First-principles data

formula; symmetry; system; functional; remark; result; observed
Sc4HfGa5 intermetallic; P4/mmm, tetragonal; -; DFT (r2SCAN); -; mean imaginary part of the interband dielectric function from 800 to 2500 nm 27; -
vanadium gold indium carbide V4AuInC2; P-6m2, hexagonal; -; DFT (r2SCAN); -; "Im ε_inter at ħω = 3 eV 13; Im ε_inter at ħω = 5 eV 13"; -
Fe2Ni3Al intermetallic; Cmmm, orthorhombic; -; DFT (r2SCAN); -; "EFG Vzz (Al) 0.20 ×10²¹ V/m²; Al quadrupolar asymmetry parameter ηQ 0.45; modulus of the aluminum nuclear quadrupole coupling e²Qq/h 0.694 MHz; maximum aluminum nuclear quadrupole resonance (NQR) frequency 0.201 MHz"; -
lithium silver plutonium chloride Li2AgPuCl8; P-1, triclinic; -; r²SCAN+rVV10; -; CBM effective mass 6.10 m_0; -
strontium copper oxide SrCu2O3; Cmmm, orthorhombic; uniaxially strained by +1.5% along [001]; DFT (r2SCAN); -; "first-shell Cu bond distance (max.) 1.965 Å; mean transverse normal strain -0.129 %"; -
titanium cobalt silicide TiCoSi; P-62m, hexagonal; -; DFT (r2SCAN); -; mean imaginary part of the interband dielectric function from 800 to 2500 nm 21; -
cubic MgAu(111) on tetragonal BaWO4(001); -; -; r²SCAN+rVV10; this method failed a lab check: work of separation; interfacial work of separation 0.933 J/m2; -
stannite Cu2HgSiTe4; -; 4 GPa; hybrid DFT (HSE06); -; relative volume variation -6.400 %; -
Mg4In3Bi; Pmma; -; DFT (r2SCAN); -; "single-crystal elastic constant C44 7.1 GPa; single-crystal elastic constant C55 9.2 GPa; single-crystal elastic constant C66 8.0 GPa"; -
manganese cobalt gallium carbide Mn2Co4Ga2C; I4/mmm, tetragonal; -; DFT (r2SCAN); -; "volume magnetization μ0M 1.15 T; DOS spin polarization at EF 90 %"; -
stannite Cu2CdSnSe4; -; -; optB86b-vdW; -; calculated Eg 0.0 eV; band gap = 0.96 eV (tetragonal)
K2CrTe3O12; C2/m; -; DFT (r2SCAN); -; E(VB) − E(VB−1) in the spin channel of the valence-band maximum 0.25 eV; -
As4Se2S3; C2/c, monoclinic; -; r²SCAN+rVV10; -; "EFG Vzz (Se) -39.4 ×10²¹ V/m²; Se quadrupolar asymmetry parameter ηQ 0.50"; -
MgTi2O2(PO4)2; Fdd2, orthorhombic; -; DFT (r2SCAN); -; CBM effective mass 8.10 m_0; -
CHN5O3; Cc, monoclinic; -; r²SCAN+rVV10; without LO-TO splitting; maximum zone-center phonon frequency (no LO-TO splitting) 2732 cm⁻¹; -
cesium tungsten hydride Cs3WH8; I-42m, tetragonal; -; hybrid DFT (HSE06); -; maximum magnitude of the atomic-sphere moment μ(W) 0.29 μ_B; -
cubic Sc2O3; Ia-3; O vacancy; hybrid DFT (HSE06); -; "zero-phonon energy for hole capture at a centre of charge +1 3.40 eV; reorganization energy for hole capture by the q = +1 defect 1.16 eV; mean phonon energy ħω for hole capture at q = +1 59 meV; lower-bound Huang-Rhys factor for capture of a hole by the defect with charge +1 19.7; classical energy barrier for hole capture by multiphonon emission at charge +1 1.07 eV; Eem (radiative h⁺ capture, initial charge +1) 2.24 eV"; -
Na2Sc2S3Te; C2, monoclinic; -; DFT-PBEsol; -; "density 2.834 g/cm^3; mean nearest-neighbor separation 2.560 Å; unit-cell edge length a 11.27 Å; lattice parameter b 6.834 Å; lattice constant c 6.929 Å; β (conventional cell) 127.9 deg"; -
CrMnRh4Al2 intermetallic; P4/mmm, tetragonal; -; DFT (r2SCAN); -; "modulus of the manganese nuclear quadrupole coupling e²Qq/h 2.21 MHz; maximum manganese nuclear quadrupole resonance (NQR) frequency 0.663 MHz; EFG Vzz (Rh) 2.64 ×10²¹ V/m²; Rh quadrupolar asymmetry parameter ηQ 0.71"; -
LaPdBr; P-3m1; -; r²SCAN+rVV10; -; "formation energy relative to the convex hull 55 meV atom⁻¹; energy of cohesion 4.83 eV per atom; density 6.16 g/cm^3"; -
potassium lutetium beryllium telluride KLuBeTe3; Cmcm, orthorhombic; -; r²SCAN+rVV10; -; "average atomic basin volume of potassium from Bader analysis 22.2 Å3; average atomic basin volume of lutetium from Bader analysis 15.3 Å3; average atomic basin volume of beryllium from Bader analysis 3.4 Å3; average atomic basin volume of tellurium from Bader analysis 47.4 Å3"; -
Nb2Ni3Ga intermetallic; P6_3/mmc, hexagonal; -; DFT (r2SCAN); -; "energy width ΔE of the hyperbolic window 0.00 eV; mean imaginary part of the interband dielectric function from 800 to 2500 nm 52"; -
Ge3Si; P-4m2; (101) surface, ending in GeSi over 2 Ge, from the bulk band edges; DFT (r2SCAN); -; surface ionization potential 5.0 eV; -
MnTaO4; P-1; -; r²SCAN+U; -; "me* at 7° from [10−1] 1.2 m_0; me* at 22° from [1−11] 2.8 m_0"; -